Calculated properties

Eu2MgSi2 (space group #127) by r2SCAN => magnetic moment 2.85 Bohr magnetons per atom
rocksalt-derived Mg2NbN3 (space group #12) by PBE => magnetic moment 0.00 Bohr magnetons per atom
KLiZnS2 (space group I-4m2) by r2SCAN => magnetic moment 0.00 Bohr magnetons per atom
LuGaI (space group #164) by r2SCAN+rVV10 => magnetic moment 0.00 Bohr magnetons per atom
Ba3Zr2S7 (space group #63) by r2SCAN+rVV10 => magnetic moment 0.00 Bohr magnetons per atom
TlBiP2S6 (space group #4) by PBE => magnetic moment 0.00 Bohr magnetons per atom
KLi2LaF6 (space group P4/mmm) by r2SCAN => magnetic moment 0.00 Bohr magnetons per atom
Sr2MnO3(OH) (space group #4) by r2SCAN+U (remark: the magnetic order is undecided) => magnetic moment 0.50 Bohr magnetons per atom
chromium(III) fluoride (space group #167) by r2SCAN+rVV10 => magnetic moment 0.00 Bohr magnetons per atom
L12 HoAl3 by r2SCAN (remark: 4f moments left out) => magnetic moment 0.00 Bohr magnetons per atom
Ba2AuI4Br (space group #12) by HSE06 => magnetic moment 0.00 Bohr magnetons per atom
Zr7Zn (space group P-6m2) by PBEsol => magnetic moment 0.00 Bohr magnetons per atom
BaPaRhIr (space group #11) by r2SCAN => magnetic moment 0.00 Bohr magnetons per atom
CaGa2Te4 (space group #111) by r2SCAN+rVV10 => magnetic moment 0.00 Bohr magnetons per atom
ScVSi (space group #129) by r2SCAN => magnetic moment 0.20 Bohr magnetons per atom
Ta3Co2Ge3C (space group #193) by r2SCAN => magnetic moment 0.00 Bohr magnetons per atom
RbKLa2Ti4O12 (space group #38) by r2SCAN => magnetic moment 0.00 Bohr magnetons per atom
EuSiF6 (space group #148) by r2SCAN (remark: the magnetic order is undecided) => magnetic moment 0.88 Bohr magnetons per atom
ScPaF8 (space group #112) by r2SCAN+rVV10 => magnetic moment 0.00 Bohr magnetons per atom
Li2MnSn (space group F-43m) by r2SCAN => magnetic moment 0.00 Bohr magnetons per atom
Au3NbSe4 (space group P-43m) by r2SCAN => magnetic moment 0.00 Bohr magnetons per atom
Li13Pd3 (space group #12) by r2SCAN => magnetic moment 0.00 Bohr magnetons per atom
MnTiBr5 (space group C2/m) by r2SCAN+U+rVV10 => magnetic moment 0.00 Bohr magnetons per atom
Tl2CuRhCl6 (space group I4/m) by r2SCAN+rVV10 => magnetic moment 0.00 Bohr magnetons per atom
Ce2N2Se (space group P-3m1) by r2SCAN => magnetic moment 0.00 Bohr magnetons per atom
Ba2CrOsO6 (space group #187) by r2SCAN+U => magnetic moment 0.00 Bohr magnetons per atom
Ba3InO3N (space group #160) by r2SCAN+rVV10 => magnetic moment 0.00 Bohr magnetons per atom
Tl4YAgTe4 (space group #11) by r2SCAN+rVV10 => magnetic moment 0.00 Bohr magnetons per atom
Cs3NbF8 (space group I-42m) by r2SCAN => magnetic moment 0.00 Bohr magnetons per atom
Y3Cu2Zn2P5 (space group R3m) by r2SCAN => magnetic moment 0.00 Bohr magnetons per atom
K4MnMo3O12 (space group #2) by r2SCAN+U => magnetic moment 0.00 Bohr magnetons per atom
V2MoSi6 (space group #21) by r2SCAN => magnetic moment 0.00 Bohr magnetons per atom